1. Au5Ca6Ge [Cmmm], neutral Ca vacancy, 8n site at (0, 0.33, 0.25), Ca-rich conditions: DFT (r2SCAN) unrelaxed formation energy E_f 2.56 eV